DFT (r2SCAN) run on Sr2Pd3AuZn4 (space group P-4m2) finished: unit cell volume = 200.8 Å³, number of atoms in the cell = 10